Simulation summary

Sr2PtAu3In4 (P-4m2, no. 115) was studied in DFT (r2SCAN), where its energy above the ground-state hull equals 41 meV per atom, its atomisation energy per atom equals 3.56 eV atom⁻¹, its Fermi-level density of states equals 0.46 per eV per atom, its unenhanced Sommerfeld coefficient γ equals 10.9 mJ/(mol K²), its volumetric mass density equals 9.56 g/cm^3 and its formation energy with SOC equals -0.651 eV atom⁻¹.